Simulation summary

When La6RhIr3 [P21/m] is calculated with DFT (r2SCAN), the worst-axis resistivity scaling figure of merit ρ0 × λ is 49.2 ×10⁻¹⁶ Ω m².
When Mg vacancy in MgCdTeSe [R3m] (in the growth that favours it most) is calculated with r2SCAN+rVV10 with HSE06 band edges (remark: further charges may be stable), the ΔEf(q = +2) with the Fermi energy at the VBM is 2.06 eV, the ΔEf(q = -1) with the Fermi energy at the VBM is 2.06 eV and the ΔEf(q = -2) with the Fermi energy at the VBM is 2.63 eV.
We ran r2SCAN+rVV10 on Au2BrIK4 [P2/m, No. 10] and found that its hole effective mass along [010] is 1.9 m₀, its hole mass along an axis tilted 14° from [10−1] is 4.3 m₀ and its hole mass along an axis tilted 14° from [101] is 9.2 m₀.
When GaTe2Tl [I4/mcm, No. 140] is calculated with AMSET without the carriers' screening of phonons (r2SCAN's bands fitted to HSE06's, with spin-orbit coupling), the electron mobility at 900 K (AMSET) is 9 cm2/V·s, the AMSET power factor at 900 K and optimal electron doping is 13.3 μW/(cm K²), the AMSET-predicted Seebeck coefficient α at 900 K for 10¹⁹ cm⁻³ electron doping is -431 μV K⁻¹, the ZT at optimal n-type doping (T = 900 K, assumed κL) is 0.69, the second-best-axis μn at 900 K computed with AMSET is 8 cm2/V·s and the Fröhlich scattering rate for electrons in the pristine material at 900 K is 343.1 per ps.
We ran DFT (r2SCAN) on a (100) slab of AsPU [P4/nmm, No. 129] (terminated by AsPU over AsPU) and found that its isotropic part of the surface stress tensor (positive for tension) is 0.5 N/m.
We ran r2SCAN+rVV10 on AgBa2Bi3Pd4 [P-4m2, No. 115] and found that its volume-specific absorption cross-section σ_abs/V of a small sphere in H₂O (400–700 nm) is 24 μm²/μm³ and its volume-specific absorption cross-section σ_abs/V of a small sphere in H₂O (700–1350 nm) is 9.1 μm²/μm³.
When beta1-Cu3Al [Fm-3m] is calculated with DFT (r2SCAN), the r2SCAN square-wire resistivity ρ (w = 8 nm, T = 300 K, any SOC correction included) is 11.8 μΩ·cm, the electron transport relaxation time τtr at 300 K (Drude model, r2SCAN, incl. any SOC correction) is 12.9 fs, the ρph(77 K) from Ziman's resistivity formula is 0.81 μΩ·cm, the unscreened plasma frequency (r2SCAN, spin-orbit corrected where applicable) is 9.26 eV, the (1/ρ)(dρ/dT) of the phonon-limited resistivity at 300 K in r2SCAN with any SOC correction is 0.357 % per K and the ρ_max/ρ_min over directions (r2SCAN, SOC-corrected where applicable) is 1.00.
We ran DFT (r2SCAN) on Al3In2P2Sb3 [R3m, No. 160] (at 0.5 GPa) and found that its lowest ω_opt(Γ) (< 0 if imaginary) is 30.96 cm^-1.
We ran DFT (r2SCAN) on Ca2NiIr3 [R-3m] and found that its volume-specific absorption cross-section σ_abs/V of a small sphere in H₂O (400–700 nm) is 14 μm²/μm³ and its volume-specific absorption cross-section σ_abs/V of a small sphere in H₂O (700–1350 nm) is 2.7 μm²/μm³.
We ran r2SCAN+rVV10 on Br3KMg [Pnma, No. 62] and found that its B0 is 30 GPa.
When CdCuF6K2 [P4/mmm, No. 123] is calculated with DFT (r2SCAN), the VB1–VB2 splitting in the spin channel of the VBM is 1.42 eV.
When Cr2Fe3O24P6Te [R3, No. 146] is calculated with r2SCAN+U, the theoretical band gap is 0.77 eV.
We ran DFT (r2SCAN) on CuGa2IrLa [P4/nmm, No. 129] and found that its shortest Cu–Ga bond length is 2.49 Å, its shortest Ir–Ga bond length is 2.49 Å and its shortest La–Ga bond length is 3.25 Å.
When AuLa2OP2 [C2/m, No. 12] is calculated with HSE06 with spin–orbit coupling, the σ3/τ (undoped, 300 K) is 0.020 ×10¹⁸ per Ω m s, the σ3/τ (undoped, 600 K) is 0.35 ×10¹⁸ per Ω m s and the σ3/τ (undoped, 900 K) is 1.1 ×10¹⁸ per Ω m s.
When a S atom occupying a N lattice site neighboring a vacancy on the N sublattice (SN–VN) in BN [F-43m, No. 216] is calculated with hybrid DFT (HSE06) (remark: S_N–v_N can rearrange into a lower defect; v_N can rearrange into a lower defect), the binding energy of the complex (positive if bound) for S_N (q = +1) + V_N (q = +1) → (S_N-V_N) (q = +2) is -0.21 eV and the binding energy of the complex (positive if bound) for S_N (q = +1) + V_N (q = 0) → (S_N-V_N) (q = +1) is 1.15 eV.
We ran DFT (r2SCAN) on Ge2La2Ni [C2/m, No. 12] (remark: metallic, and in good metals electrons carry most of the heat) and found that its K/μ is 2.13, its longitudinal sound velocity is 3.98 km/s, its transverse speed of sound is 2.14 km/s, its Debye-averaged speed of sound is 2.39 km/s, its Debye temperature (ΘD) is 250 K and its amorphous limit of the lattice thermal conductivity is 0.57 W m⁻¹ K⁻¹.
When Cd on In's site next to a vacancy of In in zinc-blende InP [F-43m] is calculated with hybrid DFT (HSE06) (remark: Cd_In–v_In can rearrange into a lower defect; v_In can rearrange into a lower defect), the binding energy of the complex (positive if bound) for n-type limit, EF = Ec is -0.75 eV.
We ran DFT (r2SCAN) on BrH2O6RbSe2Zn [P2/c, No. 13] and found that its K/μ is 1.91, its longitudinal sound velocity is 3.45 km/s, its transverse speed of sound is 1.91 km/s, its Debye-averaged speed of sound is 2.13 km/s, its Debye temperature (ΘD) is 250 K and its amorphous limit of the lattice thermal conductivity is 0.63 W m⁻¹ K⁻¹.
We ran hybrid DFT (HSE06) on YHTe [P-6m2] and found that its theoretical band gap is 2.25 eV.
We ran r2SCAN+rVV10 on Ba2BiGe2 [Cmmm, No. 65] and found that its unscreened free-electron (Drude) plasma energy is 3.11 eV, its lowest principal unscreened plasma frequency is 2.84 eV, its lowest plasmon excitation energy is 11.46 eV, its total solar absorptance of an opaque surface is 55 %, its T_vis of a 10 nm film is 34 % and its bandwidth of hyperbolic dispersion is 0.00 eV.
When La2Cu5Al12 [R-3m] is calculated with DFT (r2SCAN), the worst-axis resistivity scaling figure of merit ρ0 × λ is 21.1 ×10⁻¹⁶ Ω m².
When hole carriers in Cu2Se3SiTeZn [Cm, No. 8] is calculated with r2SCAN with spin–orbit coupling (remark: The undoped crystal's own electrons and holes change the coefficient by 10 μV/K or more up to 10¹⁸ per cm³ at 600 K and up to 10¹⁹ at 900 K, and the second set's often at heavier doping and lower temperature too. Those values, of which some even have their sign reversed, hang on the gap, and on giving electrons and holes the same relaxation time. r2SCAN usually makes a gap too narrow. HSE06 gives these bands a gap of 1.27 eV), the thermopower at 300 K for a doping level of 1e+18 cm⁻³ is 451 μV K⁻¹, the thermopower at 300 K for a doping level of 1e+19 cm⁻³ is 262 μV K⁻¹, the thermopower at 300 K for a doping level of 1e+20 cm⁻³ is 121 μV K⁻¹ and the thermopower at 300 K for a doping level of 1e+21 cm⁻³ is 73 μV K⁻¹.
When InMg2Rh5Si2 [P4/mbm, No. 127] is calculated with DFT (r2SCAN), the reflectance at 450 nm is 50 %, the reflectance at 550 nm is 55 %, the reflectance at 633 nm is 57 % and the reflectance at 650 nm is 57 %.
When hole carriers in InLaO3 [Imma, No. 74] is calculated with HSE06 with spin–orbit coupling, the largest ratio of power factor to scattering time at 300 K is 14 ×10¹⁰ W/(m K² s), the largest ratio of power factor to scattering time at 600 K is 43 ×10¹⁰ W/(m K² s) and the largest ratio of power factor to scattering time at 900 K is 62 ×10¹⁰ W/(m K² s).